Calculated properties

Crystal	Space group	Method	Result
NiAsTe	#14	r2SCAN meta-GGA	field gradient Vzz (Ni) 2.01 ×10²¹ V/m²; field gradient's asymmetry (Ni) 0.25; quadrupole coupling size (Ni) 7.88 MHz; highest NQR line (Ni) 3.98 MHz; field gradient Vzz (As) 17.4 ×10²¹ V/m²; field gradient's asymmetry (As) 0.20
CaCd$_{5}$O$_{6}$	#12	r2SCAN meta-GGA	field gradient Vzz (Ca) 0.16 ×10²¹ V/m²; field gradient's asymmetry (Ca) 0.41; quadrupole coupling size (Ca) 0.158 MHz; highest NQR line (Ca) 0.033 MHz
Sc4CuAgGa2	R-3m	r2SCAN meta-GGA	field gradient Vzz (Ga) 0.10 ×10²¹ V/m²; field gradient's asymmetry (Ga) 0.00; quadrupole coupling size (Ga) 0.414 MHz; highest NQR line (Ga) 0.207 MHz
FeNi$_{5}$Pt$_{6}$	#71	r2SCAN meta-GGA	field gradient Vzz (Fe) -1.31 ×10²¹ V/m²; field gradient's asymmetry (Fe) 0.08
C$_{14}$H$_{12}$N$_{2}$S$_{4}$	#14	r2SCAN+rVV10	field gradient Vzz (N) -7.47 ×10²¹ V/m²; field gradient's asymmetry (N) 0.21; quadrupole coupling size (N) 3.69 MHz; highest NQR line (N) 2.96 MHz
La$_{6}$P$_{2}$SeS$_{3}$	#12	r2SCAN+rVV10	field gradient Vzz (P) 0.34 ×10²¹ V/m²; field gradient's asymmetry (P) 0.39; field gradient Vzz (Se) -1.02 ×10²¹ V/m²; field gradient's asymmetry (Se) 0.95
cadmium tetrabromoaluminate	#12	r2SCAN+rVV10	field gradient Vzz (Cd) 2.98 ×10²¹ V/m²; field gradient's asymmetry (Cd) 0.93; field gradient Vzz (Al) -1.38 ×10²¹ V/m²; field gradient's asymmetry (Al) 0.48; quadrupole coupling size (Al) 4.90 MHz; highest NQR line (Al) 1.41 MHz
Y$_{2}$ScZn$_{2}$	#127	r2SCAN meta-GGA	field gradient Vzz (Zn) 5.93 ×10²¹ V/m²; field gradient's asymmetry (Zn) 0.22; quadrupole coupling size (Zn) 17.5 MHz; highest NQR line (Zn) 5.20 MHz